ordered ZrAs0.2P0.8 in Immm by r2SCAN meta-GGA => small-sphere absorption in water over the 400–700 nm range 20 μm²/μm³, small-sphere absorption in water over the 700–1350 nm range 8.7 μm²/μm³
Ir2Si in Pnma by r2SCAN meta-GGA => small-sphere absorption in water over the 400–700 nm range 11 μm²/μm³, small-sphere absorption in water over the 700–1350 nm range 3.8 μm²/μm³
MoWLaSi2C in Pmmm by r2SCAN meta-GGA => small-sphere absorption in water over the 400–700 nm range 13 μm²/μm³, small-sphere absorption in water over the 700–1350 nm range 4.9 μm²/μm³
Cu9Sc2Y in R-3m by r2SCAN meta-GGA => small-sphere absorption in water over the 400–700 nm range 25 μm²/μm³, small-sphere absorption in water over the 700–1350 nm range 4.0 μm²/μm³